{"compound": "triplite lithium copper fluorosulfate", "method": "r2SCAN shifted to the HSE06 gap", "threshold energy for direct absorption of 1 per micrometer [eV]": 4.39, "calculated absorption edge offset above Eg [eV]": 0.03, "threshold energy for direct absorption of 10 per micrometer [eV]": 4.83, "linear absorption coefficient (direct transitions, 589 nm) [per μm]": 0.00, "maximum theoretical PV efficiency for a 0.5-micrometer-thick absorber (direct absorption only) [%]": 0.0}
{"compound": "Li2CdCoF6", "space_group": "R3", "method": "r2SCAN+U shifted to the HSE06 gap", "threshold energy for direct absorption of 1 per micrometer [eV]": 5.70, "calculated absorption edge offset above Eg [eV]": 1.37, "threshold energy for direct absorption of 10 per micrometer [eV]": 7.15, "linear absorption coefficient (direct transitions, 589 nm) [per μm]": 0.00, "maximum theoretical PV efficiency for a 0.5-micrometer-thick absorber (direct absorption only) [%]": 0.0}
{"compound": "BaH2I", "space_group": "No. 69", "method": "r2SCAN+rVV10 shifted to the HSE06 gap", "threshold energy for direct absorption of 1 per micrometer [eV]": 4.67, "calculated absorption edge offset above Eg [eV]": 0.77, "threshold energy for direct absorption of 10 per micrometer [eV]": 4.95, "linear absorption coefficient (direct transitions, 589 nm) [per μm]": 0.00, "maximum theoretical PV efficiency for a 0.5-micrometer-thick absorber (direct absorption only) [%]": 0.0}
{"compound": "RhTbSr3O6", "space_group": "No. 167", "method": "r2SCAN shifted to the HSE06 gap", "remark": "4f levels left out", "threshold energy for direct absorption of 1 per micrometer [eV]": 4.17, "calculated absorption edge offset above Eg [eV]": 0.14, "threshold energy for direct absorption of 10 per micrometer [eV]": 4.39, "linear absorption coefficient (direct transitions, 589 nm) [per μm]": 0.00, "maximum theoretical PV efficiency for a 0.5-micrometer-thick absorber (direct absorption only) [%]": 0.0}
{"compound": "CdCs2Br2F2", "space_group": "No. 139", "method": "r2SCAN+rVV10 shifted to the HSE06 gap", "threshold energy for direct absorption of 1 per micrometer [eV]": 4.75, "calculated absorption edge offset above Eg [eV]": 0.19, "threshold energy for direct absorption of 10 per micrometer [eV]": 5.75, "linear absorption coefficient (direct transitions, 589 nm) [per μm]": 0.00, "maximum theoretical PV efficiency for a 0.5-micrometer-thick absorber (direct absorption only) [%]": 0.0}
{"compound": "Be2MgCs2Se4", "space_group": "No. 12", "method": "r2SCAN+rVV10 shifted to the HSE06 gap", "threshold energy for direct absorption of 1 per micrometer [eV]": 3.89, "calculated absorption edge offset above Eg [eV]": 0.54, "threshold energy for direct absorption of 10 per micrometer [eV]": 4.45, "linear absorption coefficient (direct transitions, 589 nm) [per μm]": 0.00, "maximum theoretical PV efficiency for a 0.5-micrometer-thick absorber (direct absorption only) [%]": 0.5}
{"compound": "PbRb2GeO4", "space_group": "No. 59", "method": "r2SCAN shifted to the HSE06 gap", "threshold energy for direct absorption of 1 per micrometer [eV]": 4.48, "calculated absorption edge offset above Eg [eV]": 0.01, "threshold energy for direct absorption of 10 per micrometer [eV]": 4.64, "linear absorption coefficient (direct transitions, 589 nm) [per μm]": 0.00, "maximum theoretical PV efficiency for a 0.5-micrometer-thick absorber (direct absorption only) [%]": 0.0}
{"compound": "C14H14Cl2N4O4", "space_group": "No. 14", "method": "r2SCAN+rVV10 shifted to the HSE06 gap", "threshold energy for direct absorption of 1 per micrometer [eV]": 2.97, "calculated absorption edge offset above Eg [eV]": 0.00, "threshold energy for direct absorption of 10 per micrometer [eV]": 4.16, "linear absorption coefficient (direct transitions, 589 nm) [per μm]": 0.00, "maximum theoretical PV efficiency for a 0.5-micrometer-thick absorber (direct absorption only) [%]": 3.3}
{"compound": "BaHBr", "space_group": "P4/nmm", "method": "r2SCAN+rVV10 shifted to the HSE06 gap", "threshold energy for direct absorption of 1 per micrometer [eV]": 5.08, "calculated absorption edge offset above Eg [eV]": 0.98, "threshold energy for direct absorption of 10 per micrometer [eV]": 5.72, "linear absorption coefficient (direct transitions, 589 nm) [per μm]": 0.00, "maximum theoretical PV efficiency for a 0.5-micrometer-thick absorber (direct absorption only) [%]": 0.0}
{"compound": "GdI2Cl", "space_group": "No. 12", "method": "r2SCAN+rVV10 shifted to the HSE06 gap", "threshold energy for direct absorption of 1 per micrometer [eV]": 4.04, "calculated absorption edge offset above Eg [eV]": 0.29, "threshold energy for direct absorption of 10 per micrometer [eV]": 4.96, "linear absorption coefficient (direct transitions, 589 nm) [per μm]": 0.00, "maximum theoretical PV efficiency for a 0.5-micrometer-thick absorber (direct absorption only) [%]": 0.0}
{"compound": "C24H20N2O10", "space_group": "No. 1", "method": "r2SCAN+rVV10 shifted to the HSE06 gap", "threshold energy for direct absorption of 1 per micrometer [eV]": 3.39, "calculated absorption edge offset above Eg [eV]": 0.12, "threshold energy for direct absorption of 10 per micrometer [eV]": 3.94, "linear absorption coefficient (direct transitions, 589 nm) [per μm]": 0.00, "maximum theoretical PV efficiency for a 0.5-micrometer-thick absorber (direct absorption only) [%]": 2.0}
{"compound": "LiCoPO4 (lithium cobalt phosphate)", "space_group": "No. 15", "method": "r2SCAN+U shifted to the HSE06 gap", "threshold energy for direct absorption of 1 per micrometer [eV]": 4.93, "calculated absorption edge offset above Eg [eV]": 0.33, "threshold energy for direct absorption of 10 per micrometer [eV]": 5.98, "linear absorption coefficient (direct transitions, 589 nm) [per μm]": 0.00, "maximum theoretical PV efficiency for a 0.5-micrometer-thick absorber (direct absorption only) [%]": 0.0}